First-principles data

La₂CoNi in Amm2
functional: r²SCAN
conventional cell volume (Z = 2): 192.7 Å³
volume per atom: 24.09 Å³

YAgTa2Te6 in P3
functional: r2SCAN+rVV10
conventional cell volume (60 atoms): 1729 Å³

RhAl₃₁Sb₈As₂₄ in R3m
functional: r2SCAN+rVV10
conventional cell volume (hexagonal axes): 4644 Å³
number of formula units Z: 3

CuAlW₂O₈ in P2
functional: GGA-PBE
conventional cell volume (12 atoms): 128.6 Å³
volume per atom: 10.71 Å³

Ru₂Co₃Pd₂ in C2/m
functional: MACE-MPA-0 (machine-learned potential)
conventional cell volume: 184.9 Å³
number of formula units Z: 2

PbSiH2F8 in C2/m
functional: r2SCAN+rVV10
conventional cell volume: 276.7 Å³
number of formula units Z: 2
volume per atom: 11.53 Å³

Cd₂SnSiP₄ in I4̄
functional: r²SCAN
conventional cell volume: 373.0 Å³
number of formula units Z: 2
volume per atom: 23.31 Å³

nickelous oxide (NiO) in P6₃/mmc
functional: r2SCAN+U
conventional cell volume (8 atoms): 73.60 Å³

Cs₂Cu₂Cl₅ in P4/mmm
functional: r2SCAN+rVV10
conventional cell volume: 235.3 Å³
number of atoms in the cell: 9
volume per atom: 26.15 Å³

CrGa₂Sb₂ in Ibam
functional: GGA-PBEsol
conventional cell volume (20 atoms): 401.6 Å³
volume per atom: 20.08 Å³

CaPdCd₂ in Pnma
functional: r²SCAN
conventional cell volume (Z = 4): 357.4 Å³

MgAg2SiSe4 in I-42m
functional: HSE06
conventional cell volume: 404.9 Å³
number of formula units Z: 2
volume per atom: 25.30 Å³

α-quartz germanium(IV) oxide
functional: MACE-MPA-0 (a learned potential that was trained on PBE), at its own relaxed structure and not DFT's
conventional cell volume (Z = 3): 129.3 Å³

Ti3Rh2Au2 in I4/mmm
functional: r²SCAN
conventional cell volume (Z = 2): 221.6 Å³
volume per atom: 15.83 Å³

Heusler VNi₂Sn
functional: GGA-PBEsol
remark: not the ground state
conventional cell volume (Z = 4): 212.1 Å³

Na2O in Fm-3m
functional: MACE-MPA-0 (machine-learned potential)
conventional cell volume (12 atoms): 174.7 Å³